| Compound | Space group | Case | Theory | Relative DMFT spectral weight of the magnetic ions at the poorer gap edge (taken as 0 for no gap or a gap set by a wide band) [%] |
|---|---|---|---|---|
| Cr2VTe4 | C2/m | - | r2SCAN+DMFT at 600 K with a fixed double counting | 0.00 |
| layered perovskite Sr2RuO4 | I4/mmm | double counting: following, bands: pbesol, kelvin: 300 | PBEsol+DMFT at 300 K | 0.00 |
| Ti2Ta5Mn | Pn-3m | double counting: fixed, bands: r2scan, kelvin: 600 | r2SCAN+DMFT at 600 K with a fixed double counting | 0.00 |
| Heusler Co2MnSi | Fm-3m | - | PBEsol+DMFT at 600 K with a fixed double counting | 0.00 |